At the r2SCAN level, La₄PtZn (space group No. 31) shows a volume of the conventional unit cell of 354.6 Å³ and a number of formula units Z of 2.
According to optB86b-vdW, SrAu2ZnGa (space group I-4m2) has a unit cell volume of 215.8 Å³ and a number of formula units Z of 2.
At the PET-OMat-S (machine-learned potential) level, Mn₂V₃Pt₂Ni₃ (space group No. 123) shows a unit cell volume (10 atoms) of 128.9 Å³.
According to SevenNet-l3i5 (machine-learned potential), Zn₄NiAuGa₂ (space group No. 123) has a volume of the conventional unit cell (8 atoms) of 122.9 Å³.